LuTa₂B₆ (#191) | r²SCAN | unit-cell volume (9 atoms) 86.67 Å³ | volume per atom 9.630 Å³
LiTlCl₂ (#63) | SevenNet-l3i5 (machine-learned potential) | unit-cell volume 429.4 Å³ | number of atoms in the cell 16 | volume per atom 26.83 Å³